ZrVCo (space group Imma) | DFT-r2SCAN | average Co spin magnetic moment within the atomic sphere: 0.46 μB
NiCo₂IrSe₈ (space group P2/m) | DFT-r2SCAN | average Co spin magnetic moment within the atomic sphere: 1.44 μB